Calculated properties

formula, space group, case, theory, remark, result
SrHfPb2O6, P4mm, -, HSE06, -, calculated Eg 1.82 eV
WGe2 on AlN(0001), -, -, r2SCAN, -, interfacial energy 2.33 J m-2
AsNaSr, P-62m, -, r²SCAN and r²SCAN+rVV10, signs depend on the cell's orientation, electro-optical coefficient r11 -2.27 pm/V
AgNbRb2S4, Fddd, Nb vacancy defect, r²SCAN+rVV10 with HSE06 band edges, further charges may be stable, "zero-phonon transition energy for hole capture by the q = 0 defect 1.63 eV; reorganization energy for hole capture by the q = 0 defect 1.30 eV; ⟨ħω⟩ (h⁺ capture, initial q = 0) 12 meV; Huang–Rhys factor S (lower bound, hole capture, q = 0) 108.7; classical hole capture barrier (q = 0) 0.02 eV"
Li4SrAl, P6/mmm, -, anisotropic Eliashberg theory in r²SCAN, -, anisotropic Eliashberg Tc (r2SCAN) 0.7 K
Cs2Hg2I4Br2·H2O, Pc, -, r²SCAN+rVV10, -, effective mass of holes in a direction inclined at 22° to [101] 1.1 mₑ; effective mass of holes in a direction inclined at 12° to [10−1] 4.6 mₑ; hole effective mass along the b axis 18 mₑ
NbAs, I41md, -, r2SCAN, -, "ε″ (interband, 0.5 eV) 37; ε″ (interband, 0.75 eV) 30; ε″ (interband, 1 eV) 31; ε″ (interband, 1.25 eV) 20; ε″ (interband, 1.5 eV) 23; ε″ (interband, 2 eV) 22"
Ba3Cu2Mg2Sb4, P-3m1, absolute temperature 300 K, r²SCAN+rVV10, -, cubic force at classical thermal amplitudes (% of harmonic) 21; percent 4-phonon contribution to τ⁻¹ of heat-carrying phonons 8; percentage contribution of tunneling to thermal conductivity 4
CaO4W, I41/a, Gd on the Ca site, r²SCAN with HSE06 band edges, further charges may be stable, full width at half maximum of the emission band at 300 K for hole capture at charge 0 0.69 eV
AlCdCuS3, Cm, absolute temperature 300 K, r2SCAN, -, phonon frequency below which 50% of the heat is carried for a grain size of 100 nm 49 cm^-1; phonon frequency below which 90% of the heat is carried for a grain size of 100 nm 172 cm^-1
BeMgGe2As4, I-42m, -, r2SCAN, -, unit cell dimension a 5.625 Å; cell length c 11.16 Å; density ρ 4.499 g/cm^3; mean nearest-neighbour distance 2.344 Å
ScZr5, P-62m, -, r2SCAN, -, nearest-neighbour spacing d(Zr–Zr) 3.17 Å; Sc–Zr nearest-neighbor distance 3.19 Å
tungstenite (S2W), P63/mmc, defect pair of a W vacancy defect and interstitial H, HSE06, shallow levels aren't counted, maximum stable charge 0 e; most negative stable charge state -2 e
CaAgVO4, Pnma, holes, HSE06 with spin–orbit coupling, -, absolute Seebeck coefficient S(T = 900 K) at doping level N = 1e+18 cm⁻³ 812 μV/K; absolute Seebeck coefficient S(T = 900 K) at doping level N = 1e+19 cm⁻³ 613 μV/K; absolute Seebeck coefficient S(T = 900 K) at doping level N = 1e+20 cm⁻³ 415 μV/K; absolute Seebeck coefficient S(T = 900 K) at doping level N = 1e+21 cm⁻³ 217 μV/K
CLa2N2O4Si, P21/c, -, r2SCAN, -, ΔE_hull 0.0 meV/atom; cohesion energy 6.72 eV atom⁻¹; density ρ 5.06 g/cm^3
Al2CoPt9, P4/mmm, -, r2SCAN, -, mean atomic volume 14.7 Å³ per atom
Hg5ZnS2Te4, P3m1, -, SOGGA, -, Hill shear modulus 14.75 GPa; E_Hill 40.18 GPa; single-crystal elastic constant C11 71.61 GPa; single-crystal elastic constant C12 36.61 GPa; single-crystal elastic constant C13 34.51 GPa; single-crystal elastic constant C33 83.25 GPa
Mn3NiO12Y4, P-1, -, r²SCAN+U, -, modulus of rigidity 81 GPa; Young's modulus 212 GPa
Ba4HfO6, R-3c, -, r2SCAN, -, ΔE_hull 58 meV/atom; cohesion energy 5.99 eV atom⁻¹; density ρ 6.80 g/cm^3; SOC-corrected formation energy -3.123 eV atom⁻¹
AsGe2Hg2P3, C2, Ge antisite on the Hg site, HSE06, -, (2+/+) defect level above the top of the valence band 0.49 eV; (2+/+) defect level below the bottom of the conduction band 0.00 eV; (+/0) defect level above the top of the valence band 0.49 eV; (+/0) defect level below the bottom of the conduction band 0.00 eV
AlC3Hf4, P63/mmc, -, r2SCAN, -, absorption cross section per unit volume of a small sphere in water from 400 to 700 nm 15 μm²/μm³; absorption cross section per unit volume of a small sphere in water from 700 to 1350 nm 5.8 μm²/μm³
Ag(HF2)F2, Cmcm, -, r²SCAN+rVV10 shifted to the HSE06 gap, -, direct-transition absorption onset at α = 1 × 10⁴ cm⁻¹ 3.01 eV; calculated absorption onset relative to the band gap 0.01 eV; direct-transition absorption onset at α = 10 × 10⁴ cm⁻¹ 4.27 eV; α_dir(589 nm) 0.00 per μm; ideal solar conversion efficiency of a 0.5 micron thick PV cell without phonon-assisted absorption 4.4 %
LaOsGeSi, P21/m, -, r2SCAN, -, mean Bader charge on lanthanum atoms 1.51 e; mean Bader charge on osmium atoms -1.57 e; mean Bader charge on germanium atoms -0.69 e; mean Bader charge on silicon atoms 0.75 e
Ni4Rh3, C2/m, -, PET-OMat-S (machine-learned potential), -, lowest Γ-point phonon frequency excluding acoustic modes (imaginary reported as negative) 131.2 cm^-1